Calculated properties

DFT-r2SCAN predicts that KOs2O6 (P-1) has an elastic constant (C44) of 57.1 GPa, an elastic constant (C55) of 51.6 GPa, an elastic constant (C66) of 75.8 GPa, an elastic constant (C14) of -9.6 GPa, an elastic constant (C15) of -23.2 GPa and an elastic constant (C16) of 19.5 GPa.

DFT-r2SCAN predicts that Co$_2$Ta$_9$S$_6$ (No. 189) has an elastic constant (C11) of 204 GPa, an elastic constant (C12) of 96.4 GPa, an elastic constant (C13) of 100 GPa, an elastic constant (C33) of 238 GPa and an elastic constant (C44) of 74.7 GPa.

DFT-r2SCAN gives YPd$_2$F$_8$ (No. 12) an elastic constant (C11) of 90.2 GPa, an elastic constant (C12) of 34.9 GPa, an elastic constant (C13) of 24.5 GPa, an elastic constant (C22) of 131 GPa, an elastic constant (C23) of 23.6 GPa and an elastic constant (C33) of 65.2 GPa.

DFT-r2SCAN gives LaRhGa (No. 62) an elastic constant (C11) of 145 GPa, an elastic constant (C12) of 60.4 GPa, an elastic constant (C13) of 76.3 GPa, an elastic constant (C22) of 139 GPa, an elastic constant (C23) of 64.6 GPa and an elastic constant (C33) of 118 GPa.

r²SCAN+U gives V$_2$OF$_5$ (No. 1) an elastic constant (C44) of 62.9 GPa, an elastic constant (C55) of 63.7 GPa, an elastic constant (C66) of 55.4 GPa, an elastic constant (C14) of 29.4 GPa, an elastic constant (C15) of -1.3 GPa and an elastic constant (C16) of 1.4 GPa.

DFT-r2SCAN gives TbH3 (P-3c1) an elastic constant (C11) of 194 GPa, an elastic constant (C12) of 55.2 GPa, an elastic constant (C13) of 19.2 GPa, an elastic constant (C33) of 178 GPa, an elastic constant (C44) of 39.4 GPa and an elastic constant (C14) of -1.4 GPa.

DFT-r2SCAN gives HfZrZn$_3$ (No. 63) an elastic constant (C44) of 80.8 GPa, an elastic constant (C55) of 96.0 GPa and an elastic constant (C66) of 71.5 GPa.

DFT-r2SCAN gives Co5Ni4Pt4 (I4/m) an elastic constant (C11) of 308 GPa, an elastic constant (C12) of 187 GPa, an elastic constant (C13) of 183 GPa, an elastic constant (C33) of 316 GPa, an elastic constant (C44) of 134 GPa and an elastic constant (C66) of 118 GPa.

r²SCAN+rVV10 gives Rb$_3$FeS$_3$ (No. 14) an elastic constant (C46) of -2.4 GPa.

r²SCAN+rVV10 gives C3H5N2NaO4S (P21/c) an elastic constant (C11) of 74.5 GPa, an elastic constant (C12) of 18.8 GPa, an elastic constant (C13) of 13.2 GPa, an elastic constant (C22) of 27.6 GPa, an elastic constant (C23) of 19.1 GPa and an elastic constant (C33) of 33.7 GPa.

r²SCAN+rVV10 gives AuGaTe3 (P-1) an elastic constant (C24) of 22.5 GPa, an elastic constant (C25) of -1.6 GPa, an elastic constant (C26) of 1.0 GPa, an elastic constant (C34) of 9.5 GPa, an elastic constant (C35) of -2.5 GPa and an elastic constant (C36) of 3.1 GPa.

DFT-r2SCAN gives MgSn(BO$_3$)$_2$ (No. 148) an elastic constant (C11) of 350 GPa, an elastic constant (C12) of 105 GPa, an elastic constant (C13) of 80.6 GPa, an elastic constant (C33) of 204 GPa, an elastic constant (C44) of 73.0 GPa and an elastic constant (C14) of 21.4 GPa.

DFT-r2SCAN predicts that Cu$_2$B$_2$Se$_3$S (No. 5) has an elastic constant (C11) of 177 GPa, an elastic constant (C12) of 78.5 GPa, an elastic constant (C13) of 54.6 GPa, an elastic constant (C22) of 161 GPa, an elastic constant (C23) of 76.0 GPa and an elastic constant (C33) of 174 GPa.

r²SCAN+rVV10 predicts that BOS (No. 1) has an elastic constant (C45) of -0.3 GPa, an elastic constant (C46) of 0.3 GPa and an elastic constant (C56) of 3.6 GPa.

r²SCAN+rVV10 predicts that C$_2$H$_{18}$N$_8$O$_8$P$_2$ (No. 2) has an elastic constant (C11) of 44.1 GPa, an elastic constant (C12) of 17.8 GPa, an elastic constant (C13) of 25.1 GPa, an elastic constant (C22) of 28.6 GPa, an elastic constant (C23) of 4.3 GPa and an elastic constant (C33) of 52.4 GPa.

DFT-r2SCAN gives RhAu$_7$ (No. 225) an elastic constant (C11) of 175 GPa, an elastic constant (C12) of 157 GPa and an elastic constant (C44) of 26.7 GPa.

DFT-r2SCAN gives Ge$_3$Se$_4$ (No. 12) an elastic constant (C44) of 22.6 GPa, an elastic constant (C55) of 26.0 GPa, an elastic constant (C66) of 21.7 GPa, an elastic constant (C15) of 3.3 GPa, an elastic constant (C25) of -3.7 GPa and an elastic constant (C35) of 11.0 GPa.

r²SCAN+rVV10 gives C$_7$H$_8$KNO$_3$ (No. 14) an elastic constant (C46) of 0.6 GPa.

DFT-r2SCAN predicts that Ta$_3$W$_4$Mo$_2$ (No. 164) has an elastic constant (C11) of 403 GPa, an elastic constant (C12) of 198 GPa, an elastic constant (C13) of 206 GPa, an elastic constant (C33) of 404 GPa, an elastic constant (C44) of 120 GPa and an elastic constant (C14) of 21.6 GPa.

r²SCAN+rVV10 gives Sr8BiSb5 (I-4) an elastic constant (C11) of 71.0 GPa, an elastic constant (C12) of 17.7 GPa, an elastic constant (C13) of 17.5 GPa, an elastic constant (C33) of 73.8 GPa, an elastic constant (C44) of 14.4 GPa and an elastic constant (C66) of 12.7 GPa.

DFT-r2SCAN gives ZrTa$_3$Ni$_2$ (No. 42) an elastic constant (C44) of 56.0 GPa, an elastic constant (C55) of 62.3 GPa and an elastic constant (C66) of 67.9 GPa.

r²SCAN+rVV10 and r²SCAN predicts that As$_2$P (No. 8) has an elastic constant (C44) of 41.5 GPa, an elastic constant (C55) of 12.6 GPa, an elastic constant (C66) of 11.0 GPa, an elastic constant (C15) of 6.4 GPa, an elastic constant (C25) of 1.6 GPa and an elastic constant (C35) of 3.3 GPa.

DFT-r2SCAN predicts that RhZn$_3$ (No. 139) has an elastic constant (C11) of 188 GPa, an elastic constant (C12) of 138 GPa, an elastic constant (C13) of 126 GPa, an elastic constant (C33) of 201 GPa, an elastic constant (C44) of 88.8 GPa and an elastic constant (C66) of 91.9 GPa.

DFT-r2SCAN predicts that Y$_{12}$Co$_5$Al (No. 71) has an elastic constant (C11) of 95.9 GPa, an elastic constant (C12) of 30.4 GPa, an elastic constant (C13) of 32.0 GPa, an elastic constant (C22) of 95.0 GPa, an elastic constant (C23) of 43.5 GPa and an elastic constant (C33) of 97.8 GPa.